Simulation summary

| Crystal | Symmetry | Functional | Remark | Result |
|---|---|---|---|---|
| PtGaAl | F-43m | r2SCAN | - | cell volume 206.9 Å³; number of formula units Z 4 |
| HoN₄Y₃ | No. 221 | r2SCAN | - | unit cell volume 116.6 Å³; number of atoms in the cell 8; volume per atom 14.57 Å³ |
| cubic O₃SrTi | No. 221 | PET-OMat-S (machine-learned potential) | - | cell volume (5 atoms) 61.29 Å³ |
| KAcCl4 | R-3m | MACE-MPA-0 (machine-learned potential) | - | unit-cell volume (hexagonal axes) 596.7 Å³; number of atoms in the cell 18; volume per atom 33.15 Å³ |
| Al₂CuIr | No. 65 | LDA | - | cell volume V (24 atoms) 370.5 Å³ |
| Al3B5N8 | Amm2 | MACE-MPA-0+D3(BJ) (machine-learned potential) | - | volume of the conventional unit cell (Z = 2) 331.3 Å³ |
| Al₂NP | No. 31 | SevenNet-l3i5 (machine-learned potential) | - | volume of the unit cell (Z = 2) 116.2 Å³; volume per atom 14.53 Å³ |
| Ti2MoRu | Fm-3m | mBEEF | - | unit cell volume 237.4 Å³; number of atoms in the cell 16 |
| GaGeO₅Y | No. 55 | r2SCAN | - | volume of the unit cell (Z = 4) 352.6 Å³ |
| V2O4F | Cc | r²SCAN+U | - | cell volume V (28 atoms) 397.3 Å³; volume per atom 14.19 Å³ |
| CrHf₂N₃ | No. 15 | MACE-MPA-0 (machine-learned potential) | - | volume of the unit cell 258.0 Å³; number of formula units Z 4; volume per atom 10.75 Å³ |
| KMgO₄V | No. 148 | r2SCAN | - | volume of the conventional unit cell (hexagonal axes, 42 atoms) 638.0 Å³ |
| Cu₃O₈Pb₂Sr₂Y | No. 53 | r2SCAN | - | cell volume (32 atoms) 458.2 Å³ |
| B₃Ca₅N₆ | No. 229 | r2SCAN | - | volume of the conventional unit cell 395.9 Å³; number of atoms in the cell 28 |
| GaMgSc₂ | No. 225 | MS-PBEl | - | cell volume (Z = 4) 330.1 Å³; volume per atom 20.63 Å³ |
| Be3Al2C3 | R3m | r2SCAN | - | unit-cell volume (hexagonal axes) 199.2 Å³; number of formula units Z 3 |
| Hf₃Si | No. 82 | PBEsol | - | cell volume 618.5 Å³; number of formula units Z 8 |
| gamma-CsI₃Pb | No. 62 | revPBE+D3 | - | volume of the conventional unit cell (Z = 4) 957.2 Å³; volume per atom 47.86 Å³ |
| HgMgS₄Zn₂ | No. 8 | PBEsol | - | unit cell volume 343.1 Å³; number of formula units Z 2; volume per atom 21.44 Å³ |
| Hg3MgS2Se2 | Cmm2 | LAK | - | cell volume 450.3 Å³; number of formula units Z 2 |
| rhombohedral Ni₃S₂ | - | PET-MAD-S 1.6 (machine-learned potential) | - | cell volume V (hexagonal axes, Z = 3) 197.1 Å³ |
| AsBa₃H₃Mg₃N₂ | No. 146 | r2SCAN | - | volume of the unit cell (hexagonal axes, 36 atoms) 680.3 Å³ |
| Mg₂PbS₄Sn | No. 10 | r2SCAN | - | unit-cell volume (8 atoms) 173.1 Å³ |
| Sn₂V | No. 181 | r2SCAN | doubtful | cell volume (9 atoms) 177.3 Å³ |